Calculated properties

CaCo2Si2 in I4/mmm | HSE06 | volume of the unit cell 146.5 Å³ | number of atoms in the cell 10
Cd₃HgS₄ in No. 38 | PBEsol | volume of the unit cell 420.6 Å³ | number of formula units Z 2
BaCaHf2O6 in P4/mmm | PET-OMAD-S (machine-learned potential) | volume of the unit cell (10 atoms) 138.6 Å³ | volume per atom 13.86 Å³
B2CTe in I-42d | LDA | volume of the unit cell (Z = 4) 176.3 Å³
Tb₂MgS₄ in No. 55 | r2SCAN | volume of the unit cell (14 atoms) 301.1 Å³
C₂H₂N₂O in No. 62 | MACE-MPA-0+D3(BJ) (machine-learned potential) | volume of the unit cell (Z = 4) 328.4 Å³ | volume per atom 11.73 Å³
RhIrBi6 in P-1 | r2SCAN+rVV10 | volume of the unit cell 216.3 Å³ | number of formula units Z 1
In₂VO₅ in No. 33 | r2SCAN+U | volume of the unit cell (Z = 4) 374.7 Å³ | volume per atom 11.71 Å³
InGaAl2O6 in C2/c | r2SCAN | volume of the unit cell 463.4 Å³ | number of formula units Z 4 | volume per atom 11.58 Å³
CdNi2O4 in I41/amd | PBE | volume of the unit cell 315.7 Å³ | number of formula units Z 4
ordered CdS₀.₅Te₀.₅ in No. 156 | r2SCAN | volume of the unit cell (4 atoms) 120.8 Å³
InTi₃N₃ in No. 194 | r2SCAN | volume of the unit cell (Z = 4) 317.2 Å³ | volume per atom 11.33 Å³
NbReS₂Se₂ in No. 156 | PBE+D3(BJ) | volume of the unit cell 113.6 Å³ | number of formula units Z 1 | volume per atom 18.94 Å³
HfNbSn in No. 139 | rev-vdW-DF2 | volume of the unit cell (Z = 4) 255.0 Å³
Zn4S2SeTe in Cm | LDA | volume of the unit cell 343.9 Å³ | number of formula units Z 2
SnGeSi₂O₈ in No. 10 | r2SCAN | volume of the unit cell 110.1 Å³ | number of formula units Z 1 | volume per atom 9.172 Å³
Pb₂ZrTiO₆ in No. 25 | r2SCAN | volume of the unit cell 138.2 Å³ | number of atoms in the cell 10 | volume per atom 13.82 Å³
Cs₃Nb₂AsSe₁₁ in No. 9 | LAK | volume of the unit cell 2297 Å³ | number of atoms in the cell 68 | volume per atom 33.78 Å³
ordered Hf₀.₅Ti₀.₅O₂ in No. 59 | PBE+U | volume of the unit cell 129.4 Å³ | number of atoms in the cell 12
ZrPb in No. 63 | PBEsol | volume of the unit cell 192.6 Å³ | number of atoms in the cell 8
CsRbSnI₆ in No. 216 | LDA | volume of the unit cell (36 atoms) 1452 Å³
SrMgO₄ in No. 5 | HSE06 | volume of the unit cell (Z = 2) 147.3 Å³ | volume per atom 12.28 Å³
BaSnAs₂ in No. 15 | r2SCAN | volume of the unit cell (64 atoms) 2045 Å³
Pb₃Si₃N₈ in No. 174 | PBE | volume of the unit cell (14 atoms) 198.4 Å³